Calculated properties

r²SCAN+rVV10 predicts that monoclinic indium monoselenide (evaluated at temperature T = 300 K) has a phononic part of the thermal conductivity of 5.1 W/m·K, a phonon thermal conductivity of the isotopically pure crystal of 5.2 W/m·K, a lattice thermal conductivity at a grain size of 100 nm of 3.3 W/m·K, a lattice thermal diffusivity α$_L$ of 3.4 mm²/s, a volumetric heat capacity at constant volume of 1.50 MJ/(m³ K) and an anharmonic linewidth/frequency (heat-capacity-weighted, %) of 1.5. Measurements on InSe (γ, R3m) find a thermal conductivity of 1.74 W/(m K) (along c).

r2SCAN predicts that ordered Sr$_{0.5}$Ca$_{0.5}$O in P-3m1, No. 164 (superlattice with a 3 + 3 repeat) has a cell volume per atom of 15.5 Å³ per atom.

r²SCAN + spin-orbit coupling predicts that electrons in Sr2CaAsN in Imma (remark: The undoped crystal's own electrons and holes change the coefficient by 10 μV/K or more up to 10¹⁸ per cm³ at 900 K, and the second set's often at heavier doping and lower temperature too. Those values hang on the gap, and on giving electrons and holes the same relaxation time. r2SCAN usually makes a gap too narrow. HSE06 gives these bands a gap of 1.09 eV) has a maximum PF/τ at room temperature of 3.1 ×10¹⁰ W/(m K² s), a maximum PF/τ at 600 K of 11 ×10¹⁰ W/(m K² s) and a maximum PF/τ at 900 K of 23 ×10¹⁰ W/(m K² s).

r2SCAN gives the (001) surface of Bi2FeO6 in P42/mnm (ending in half a plane of FeO2 over BiO2) a sphere-integrated magnetic moment of the topmost iron atoms of 0.86 Bohr magnetons.

r²SCAN+rVV10 gives C$_{14}$H$_8$Cl$_2$N$_2$O$_4$ in P-1, No. 2 a hole mass m$_h$ at 3° off the b-axis of 2.1 m₀ and a hole effective mass along a of 7.1 m₀.

r²SCAN and PBEsol+U predicts that Hf$_3$Mn$_2$S$_8$ in C2/m, No. 12 has a wavenumber of the most intense infrared band of 180 1/cm, an intensity of the strongest IR band of 2619 km/mol, a total integrated IR intensity of 8083 km/mol and a maximum polar LO phonon wavenumber of 367 1/cm.

r²SCAN shifted to the HSE06 gap predicts that olivine-type magnesium thioaluminate has a long-wavelength index of refraction of 2.25, an ε$_{inf}$ of 5.04, a 589 nm refractive index of 2.32, an optical anisotropy Δn in the long-wavelength limit of 0.067, a birefringence at 589 nm of 0.076 and a ν$_d$ of 25.

r2SCAN predicts that La$_2$B$_3$C$_2$ in P2/m, No. 10 has a bulk resistivity times mean free path along the axis where the product is largest of 30.7 ×10⁻¹⁶ Ω m² and a transport spin polarisation of -4 %.